DFT results

VReBr2Cl4 in C2/m, No. 12; r2SCAN+U; mass per unit volume 4.01 g/cm^3; energy relative to the most stable decomposition products 29 meV per atom
CsMoReO7 (cesium molybdenum rhenium oxide) in R3, No. 146; DFT-HSE06; theoretical minimum direct band gap 4.76 eV
V4PdP5 in P63/mmc; DFT-r2SCAN; compression modulus 133 GPa
SrRhH3 in Pm-3m; DFT-PBEsol; average volume per atom 10.4 Å^3/atom